DFT results

r2SCAN+rVV10 gives Ge₂SbSe₃ (P2₁/m) an energy above hull (E_hull) of 93 meV atom⁻¹, an atomization energy per atom of 3.32 eV/atom, a density of states at the Fermi level of 0.22 per eV per atom, a Sommerfeld parameter γ from the bare DOS at E_F of 3.06 mJ/(mol K²), a crystal density of 5.38 g/cc and an E_form (SOC) of -0.147 eV/atom. r2SCAN predicts that Nb2Pd9Bi (P4/mmm) has an energy above hull (E_hull) of 54 meV atom⁻¹, an atomization energy per atom of 4.66 eV/atom, a density of states at the Fermi level of 0.57 per eV per atom, a Sommerfeld parameter γ from the bare DOS at E_F of 16.2 mJ/(mol K²), a crystal density of 11.65 g/cc and an E_form (SOC) of -0.311 eV/atom. r2SCAN predicts that intermetallic SrCaAgAu (Amm2) has an energy above hull (E_hull) of 23 meV atom⁻¹, an atomization energy per atom of 3.10 eV/atom, a density of states at the Fermi level of 0.61 per eV per atom, a Sommerfeld parameter γ from the bare DOS at E_F of 5.76 mJ/(mol K²), a crystal density of 6.37 g/cc and an E_form (SOC) of -0.558 eV/atom. r2SCAN predicts that Fe₇₁B₁₈Zr₁₁ amorphous alloy (remark: a learned potential made the glass) has a S_vib(300 K) of 3.19 k_B per atom and a ZPVE of 45.7 meV atom⁻¹.